DFT results

* Y₂MnO₄(AsO₄) (I4̄m2), (110)-oriented surface, terminated by 2 O over YAs, from the bulk band edges: r2SCAN+U surface ionization energy 7.42 eV